Simulation summary

Compound; Symmetry; Theory; Remark; Result; measured
NaSbO3; Fd-3m; DFT (r2SCAN); -; "hull distance 40 meV per atom; energy of cohesion 4.18 eV/atom; volumetric mass density 4.74 g/cm3; spin-orbit-corrected formation energy per atom -1.740 eV/atom"; NaSbO3 (brizziite, R-3): density = 4.95 g/cm³ (calculated from X-ray cell)
Sr2BiGaS5; Cmc21; r2SCAN+rVV10; -; "hull distance 4 meV per atom; energy of cohesion 4.26 eV/atom; volumetric mass density 4.68 g/cm3; spin-orbit-corrected formation energy per atom -1.461 eV/atom"; -
LaCuTe₂; P2/m; r2SCAN+rVV10; -; "hull distance 102 meV per atom; energy of cohesion 4.47 eV/atom; volumetric mass density 6.29 g/cm3; spin-orbit-corrected formation energy per atom -1.123 eV/atom"; -
PbSn₂GeBr₈; P2/m; r2SCAN+rVV10; -; "hull distance 54 meV per atom; energy of cohesion 2.93 eV/atom; volumetric mass density 4.78 g/cm3; spin-orbit-corrected formation energy per atom -0.737 eV/atom"; -
ordered Ba₀.₇₅Sr₀.₂₅Cl₂; I4/mmm; r2SCAN+rVV10; -; "hull distance 22 meV per atom; energy of cohesion 4.58 eV/atom; volumetric mass density 3.47 g/cm3"; -
LiTlTcBr₆; P-31c; r2SCAN+rVV10; -; "hull distance 60 meV per atom; energy of cohesion 3.08 eV/atom; volumetric mass density 4.74 g/cm3; spin-orbit-corrected formation energy per atom -0.885 eV/atom"; -
Na2MnBr6; P21/c; r2SCAN+U+rVV10; -; "hull distance 71 meV per atom; volumetric mass density 4.07 g/cm3"; -
Sr4PI5; C2/m; r2SCAN+rVV10; -; "hull distance 13 meV per atom; energy of cohesion 3.70 eV/atom; volumetric mass density 4.19 g/cm3; spin-orbit-corrected formation energy per atom -1.827 eV/atom"; -
MnSbS₂Br; C2/m; r2SCAN+rVV10; -; "hull distance 0.0 meV per atom; energy of cohesion 3.56 eV/atom; volumetric mass density 4.67 g/cm3; spin-orbit-corrected formation energy per atom -0.773 eV/atom"; -
Ra₃VO₅; I4/mcm; r2SCAN+U; -; "hull distance 0.0 meV per atom; volumetric mass density 7.89 g/cm3; spin-orbit-corrected formation energy per atom -2.814 eV/atom"; -
Ho2HgO4; C2/m; DFT (r2SCAN); 4f levels left out; "hull distance 0.0 meV per atom; volumetric mass density 9.71 g/cm3; spin-orbit-corrected formation energy per atom -2.941 eV/atom"; -
Tl₂GaCrF₆; Pmmn; r2SCAN+U; -; "hull distance 79 meV per atom; volumetric mass density 6.25 g/cm3; spin-orbit-corrected formation energy per atom -2.313 eV/atom"; -